First-principles data

r²SCAN predicts that Er2(C2O4)(HPO3)2·4H2O (P-1) has an elastic stiffness C44 of 22.3 GPa, an elastic stiffness C55 of 18.2 GPa, an elastic stiffness C66 of 31.5 GPa, an elastic stiffness C14 of -0.4 GPa, an elastic stiffness C15 of 6.0 GPa and an elastic stiffness C16 of -8.5 GPa.
r²SCAN gives InGaS3 (P61) a frequency of the strongest IR mode of 341 cm⁻¹, an integrated intensity of the strongest infrared absorption band of 354 km/mol, a total intensity of the IR-active modes of 1657 km/mol and a max. polar LO freq. of 392 cm⁻¹.
r2SCAN+U gives Sr2GdUO6 (Fm-3m) an average volume per atom of 16.6 Å³ per atom.
r²SCAN predicts that the N_C-Cl_C associate in 4H-SiC has a binding energy of the complex for (Cl_C–N_C)^+3 formed from Cl_C^+2 + N_C^+1 (positive means attraction) of -0.73 eV, a binding energy of the complex for (Cl_C–N_C)^+2 formed from Cl_C^+1 + N_C^+1 (positive means attraction) of 0.00 eV, a binding energy of the complex for (Cl_C–N_C)^+1 formed from Cl_C^0 + N_C^+1 (positive means attraction) of 0.22 eV and a binding energy of the complex for (Cl_C–N_C)^0 formed from Cl_C^-1 + N_C^+1 (positive means attraction) of 0.51 eV.